Calculations on CrLi7N4 in P42/nmc, no. 137 with DFT-r2SCAN yield a net magnetic moment of 0.0 μB/atom.